## Y6P2SbAs3 [Cm]
HSE06 results
cell volume (24 atoms): 593.6 Å³

## Li2SeO [P6_3mc]
LDA results
unit-cell volume: 99.73 Å³
number of formula units Z: 2